Simulation summary

Crystal; Space group; System; Theory; Remark; Result
SnCd3STe3; P3m1; -; N12; -; E_form -0.33 eV atom⁻¹
C₆H₄Cl₂CuN₂; P2₁/c, monoclinic; -; r2SCAN+rVV10; -; "minimum C–H interatomic distance 1.08 angstrom; minimum C–N interatomic distance 1.16 angstrom; C–C nearest-neighbor distance 1.38 angstrom; minimum Cu–N interatomic distance 1.99 angstrom; minimum Cu–Cl interatomic distance 2.26 angstrom"
HfZr3W3; P6mm; -; r2SCAN; -; magnetic moment per atom 0.00 μ_B/atom
RhSc on amorphous HfO2; -; -; r2SCAN with HSE06 band edges; "a learned potential made the glass; doubtful"; p-type barrier height 4.177 eV
Sr₂MnZrSe₅; Cmc2₁, orthorhombic; -; r2SCAN+rVV10; -; calculated electronic band gap 0.76 eV
BaMg2Ga; P4/nmm; -; r2SCAN; -; "Ba 5d partial density of states at the Fermi level per eV per Ba atom 0.72; Ga 4s partial density of states at the Fermi level per eV per Ga atom 0.017; Ga 4p partial density of states at the Fermi level per eV per Ga atom 1.09"
hafnium triselenide; P2₁/m, monoclinic; T/K = 600; r2SCAN+rVV10; -; "heat-carrier mean free path (median) 18 nm; v_median of heat-carrying phonons 1.9 km s⁻¹; median lifetime of heat-carrying phonons 8.2 ps"
CsP; P2₁2₁2₁, orthorhombic; -; r2SCAN+rVV10; -; "average Bader charge of Cs 0.71 e; average Bader charge of P -0.71 e"
ordered Ba₀.₇₅Sr₀.₂₅Al₂; Pmm2, orthorhombic; -; r2SCAN; -; "signed distance to the hull of all other phases (positive above) 11 meV/atom; Fermi-level density of states 0.12 per eV per atom"
ordered Cs₀.₅Rb₀.₅LiSe; P4mm, tetragonal; -; optB88-vdW; -; reciprocal of the direction-averaged inverse hole effective mass 0.938 m₀
Rb₂YPuS₄; P2/m, monoclinic; -; r2SCAN+rVV10; -; "ΔE_hull 2 meV/atom; E_coh 4.82 eV atom⁻¹; mass density 4.74 g/cm3; SOC-corrected formation energy -2.057 eV atom⁻¹"
film of TmIn₃ (100) on LiAlGe (110); -; -; r2SCAN+rVV10; this method failed a lab check: work of separation; ideal work of separation (W_sep) 1.34 J/m^2